When Sn2PbSi (C2) is calculated with DFT-LDA, the cell volume is 479.8 Å³ and the number of atoms in the cell is 16.

When MgGeAsP (I2₁2₁2₁) is calculated with r2SCAN meta-GGA, the cell volume is 372.8 Å³ and the number of atoms in the cell is 16.

We ran SevenNet-l3i5+D3(BJ) (machine-learned potential) on YOI (R-3m) and found that its volume of the unit cell (hexagonal axes) is 415.7 Å³ and its number of formula units Z is 6.

When zinc-blende GaSb is calculated with DFT (PBE), the cell volume (8 atoms) is 239.5 Å³.